First-principles data

crystal	space group	case	method	remark	result
tetragonal ordered Zr0.2Ti0.8Co	P4/mmm, No. 123	-	r2SCAN meta-GGA	metallic, and in good metals electrons carry most of the heat	Pugh ratio (K/G) 1.92; longitudinal sound velocity 6.14 km s⁻¹; vt 3.41 km s⁻¹; mean sound speed 3.80 km s⁻¹; TD 469 K; minimum lattice thermal conductivity 1.2 W m-1 K-1
monoclinic Sr3IrC4 (strontium iridium carbide)	C2/m, No. 12	-	r2SCAN meta-GGA	-	ρλ figure of merit along the worst transport axis 67.5 ×10⁻¹⁶ Ω m²
tetragonal Sr2Fe2OSe2F2	I4/mmm, No. 139	-	r2SCAN meta-GGA	-	net magnetic moment μ 0.0 μ_B/atom
hexagonal Cu7P12S9Br7	P6_3mc, No. 186	-	r2SCAN meta-GGA	-	formation energy per atom -0.3 eV/atom
Th4NiBC2	Amm2	-	r2SCAN meta-GGA	-	bulk modulus B 107 GPa
orthorhombic K2Ag2GeSe4	Fddd, No. 70	-	r2SCAN+rVV10	-	electron effective mass mn* (density of states) 0.23 m₀; Nc at 300 K 2.8e+18 cm⁻³; gap to the next-higher conduction band 0.80 eV; hole effective mass 0.97 m₀; hole DOS mass mdh 2.0 m₀; Nv at 300 K 7.3e+19 cm⁻³
cubic Zr3Zn3N (zirconium zinc nitride)	Fd-3m, No. 227	at 600 K	r2SCAN meta-GGA	metallic, and in good metals electrons carry most of the heat; by r2SCAN, their part is 5.9 W/(m K) at 300 K; the lattice part leaves out scattering by electrons, so may be too high	lattice thermal conductivity 3.1 W m-1 K-1; isotope-pure lattice thermal conductivity (LTC) 3.1 W m-1 K-1; lattice thermal conductivity of a polycrystal with 100 nm grains 2.5 W m-1 K-1; lattice component of thermal diffusivity 1.2 mm²/s; constant-volume volumetric heat capacity ρc_v 2.56 MJ/(m³ K); mode-heat-capacity-weighted average anharmonic linewidth as a percentage of frequency 1.2
monoclinic NaAlP2Se6	C2, No. 5	isolated sheet, 1 layer	HSE06+D3	-	cleavage energy Ecl 0.2 J/m2
cubic AuSnSb (gold tin antimonide)	P2_13, No. 198	-	PET-OMat-S (machine-learned potential)	-	isotropic aggregate VP 3.143 km s⁻¹; aggregate shear-wave velocity VS 1.286 km s⁻¹; Debye temperature from elastic constants 146.9 K
BaPdGe3	I4mm	(101) surface, ending in Ba over Ge and Ge	r2SCAN meta-GGA	-	workfunction 2.0 eV
VNiPd2	I4/mmm	-	r2SCAN meta-GGA	-	largest sphere-integrated spin magnetic moment 1.29 Bohr magnetons
trigonal BaLaPd2As2 (barium lanthanum palladium arsenide)	P-3m1, No. 164	-	r2SCAN meta-GGA	-	electrical resistivity at 300 K 26 μΩ·cm